Task: estimate the r2SCAN+SOC result for Sb2SeS2 (R-3m, no. 166) (remark: The undoped crystal's own electrons and holes change the coefficient by 10 μV/K or more up to 10¹⁸ per cm³ at 600 K and up to 10¹⁹ at 900 K, and the second set's often at heavier doping and lower temperature too. Those values, of which some even have their sign reversed, hang on the gap, and on giving electrons and holes the same relaxation time. r2SCAN usually makes a gap too narrow. HSE06 gives these bands a gap of 0.76 eV).
Answer: ni at room temperature 3.6e+14 cm^-3, ni at 600 K 2.9e+17 cm^-3 and ni at 900 K 3.8e+18 cm^-3